Calculated properties

r2SCAN meta-GGA run on monoclinic Cs3ZrF7 (Cm, #8) finished: convex hull distance ΔE_hull = 7 meV per atom, cohesive energy = 4.80 eV atom⁻¹, density ρ = 4.28 g/cm³ [measured: Cs3ZrF7 (face-centered cubic, Fm-3m): density 4.53 g/cm³ (X-ray density)]
r2SCAN meta-GGA run on monoclinic Sm3Tb(PO4)4 (Cm, #8) finished: convex hull distance ΔE_hull = 1 meV per atom, density ρ = 5.48 g/cm³
r2SCAN meta-GGA run on triclinic Lu4Zr3O12 (P1, #1) finished: convex hull distance ΔE_hull = 0.0 meV per atom, cohesive energy = 7.42 eV atom⁻¹, density ρ = 8.06 g/cm³
r2SCAN meta-GGA run on orthorhombic Ag(OH)F (P212121, #19) finished: convex hull distance ΔE_hull = 6 meV per atom, cohesive energy = 3.20 eV atom⁻¹, density ρ = 5.48 g/cm³
r2SCAN+U run on rhombohedral Ca2PbNpO6 (R3, #146) finished: convex hull distance ΔE_hull = 65 meV per atom, density ρ = 6.61 g/cm³
r2SCAN+rVV10 run on monoclinic C13H6O4S5 (Cm, #8) finished: convex hull distance ΔE_hull = 331 meV per atom, cohesive energy = 5.12 eV atom⁻¹, density ρ = 1.77 g/cm³
r2SCAN+U run on CsUMoO6 (Imma) finished: convex hull distance ΔE_hull = 77 meV per atom, density ρ = 6.04 g/cm³
r2SCAN+rVV10 run on orthorhombic LiTl2HgBr5 (Cmc21, #36) finished: convex hull distance ΔE_hull = 23 meV per atom, cohesive energy = 2.59 eV atom⁻¹, density ρ = 6.30 g/cm³, ΔE_f with SOC = -0.941 eV atom⁻¹
r2SCAN+rVV10 run on Rb3PrTm2Te6 (C2/m) (remark: 4f levels left out) finished: convex hull distance ΔE_hull = 4 meV per atom, density ρ = 5.61 g/cm³
r2SCAN+rVV10 run on orthorhombic Tl2BaTiS4 (Pmn21, #31) finished: convex hull distance ΔE_hull = 91 meV per atom, cohesive energy = 4.33 eV atom⁻¹, density ρ = 4.90 g/cm³, ΔE_f with SOC = -1.279 eV atom⁻¹
r2SCAN+U run on K3FeF6 (Fm-3m) finished: convex hull distance ΔE_hull = 34 meV per atom, density ρ = 2.81 g/cm³
r2SCAN+rVV10 run on NbTe2I2 (C2/m) finished: convex hull distance ΔE_hull = 23 meV per atom, cohesive energy = 3.41 eV atom⁻¹, density ρ = 6.04 g/cm³, ΔE_f with SOC = -0.465 eV atom⁻¹
r2SCAN meta-GGA run on trigonal FrRbSO4 (P3m1, #156) finished: convex hull distance ΔE_hull = 23 meV per atom, density ρ = 4.77 g/cm³, ΔE_f with SOC = -1.990 eV atom⁻¹
r2SCAN+U run on monoclinic FeBO3 (P21/c, #14) finished: convex hull distance ΔE_hull = 132 meV per atom, density ρ = 3.48 g/cm³ [measured: FeBO3 (trigonal, R-3c): density 4.28 g/cm³ (298 K, X-ray density)]
r2SCAN meta-GGA run on K3Sm(PO4)2 (P21/m) (remark: 4f levels left out) finished: convex hull distance ΔE_hull = 0.0 meV per atom, density ρ = 3.84 g/cm³
r2SCAN+rVV10 run on tetragonal S2O5F2 (P-421c, #114) finished: convex hull distance ΔE_hull = 0.0 meV per atom, cohesive energy = 3.91 eV atom⁻¹, density ρ = 2.42 g/cm³
r2SCAN+rVV10 run on CuAsSe2 (Pnma) finished: convex hull distance ΔE_hull = 23 meV per atom, cohesive energy = 3.29 eV atom⁻¹, density ρ = 5.66 g/cm³
r2SCAN+U run on monoclinic Li2Cr(CO3)(PO4) (P21, #4) finished: convex hull distance ΔE_hull = 27 meV per atom, density ρ = 2.86 g/cm³
r2SCAN+rVV10 run on monoclinic Bi2OS2 (C2/m, #12) finished: convex hull distance ΔE_hull = 56 meV per atom, cohesive energy = 3.55 eV atom⁻¹, density ρ = 7.11 g/cm³, ΔE_f with SOC = -0.597 eV atom⁻¹
r2SCAN meta-GGA run on monoclinic SrMg3TiN4 (Cm, #8) finished: convex hull distance ΔE_hull = 35 meV per atom, cohesive energy = 4.65 eV atom⁻¹, density ρ = 3.64 g/cm³
r2SCAN+rVV10 run on monoclinic GeN4H10F6 (P21/c, #14) finished: convex hull distance ΔE_hull = 128 meV per atom, cohesive energy = 3.66 eV atom⁻¹, density ρ = 2.59 g/cm³ [measured: GeN4H10F6 (phase not stated): density 2.406 g/cm³ (298 K, monoclinic)]
r2SCAN meta-GGA run on monoclinic Ti3Cr9Si4 (Pm, #6) finished: convex hull distance ΔE_hull = 119 meV per atom, cohesive energy = 4.24 eV atom⁻¹, density ρ = 6.17 g/cm³
r2SCAN+rVV10 run on monoclinic K4HBrCl2 (P2/m, #10) finished: convex hull distance ΔE_hull = 27 meV per atom, cohesive energy = 2.96 eV atom⁻¹, density ρ = 2.11 g/cm³
r2SCAN meta-GGA run on monoclinic GdHfF7 (P21, #4) finished: convex hull distance ΔE_hull = 17 meV per atom, cohesive energy = 6.05 eV atom⁻¹, density ρ = 5.46 g/cm³, ΔE_f with SOC = -4.205 eV atom⁻¹
r2SCAN meta-GGA run on tetragonal BaCl2F8 (I-4, #82) finished: convex hull distance ΔE_hull = 0.0 meV per atom, cohesive energy = 2.71 eV atom⁻¹, density ρ = 3.45 g/cm³
r2SCAN meta-GGA run on monoclinic EuGe(PO4)2 (C2/m, #12) finished: convex hull distance ΔE_hull = 17 meV per atom, cohesive energy = 5.48 eV atom⁻¹, density ρ = 4.70 g/cm³
r2SCAN+rVV10 run on triclinic ZnInAlTe3Se (P1, #1) finished: convex hull distance ΔE_hull = 32 meV per atom, cohesive energy = 3.20 eV atom⁻¹, density ρ = 5.26 g/cm³, ΔE_f with SOC = -0.580 eV atom⁻¹
r2SCAN+rVV10 run on monoclinic PbLaAgTe3 (P21/m, #11) finished: convex hull distance ΔE_hull = 35 meV per atom, cohesive energy = 3.95 eV atom⁻¹, density ρ = 7.17 g/cm³, ΔE_f with SOC = -0.912 eV atom⁻¹
r2SCAN meta-GGA run on alpha-K2TaF7 finished: convex hull distance ΔE_hull = 0.0 meV per atom, cohesive energy = 5.05 eV atom⁻¹, density ρ = 4.18 g/cm³, ΔE_f with SOC = -3.471 eV atom⁻¹
r2SCAN meta-GGA run on monoclinic PbB2S4 (P21/c, #14) finished: convex hull distance ΔE_hull = 0.0 meV per atom, cohesive energy = 4.43 eV atom⁻¹, density ρ = 4.44 g/cm³, ΔE_f with SOC = -0.532 eV atom⁻¹
r2SCAN meta-GGA run on orthorhombic CuGaHfSe3 (Cmcm, #63) finished: convex hull distance ΔE_hull = 157 meV per atom, cohesive energy = 4.30 eV atom⁻¹, density ρ = 6.92 g/cm³, ΔE_f with SOC = -0.848 eV atom⁻¹
r2SCAN meta-GGA run on orthorhombic Sr4MgSi2N6 (Fddd, #70) finished: convex hull distance ΔE_hull = 0.0 meV per atom, cohesive energy = 4.85 eV atom⁻¹, density ρ = 4.27 g/cm³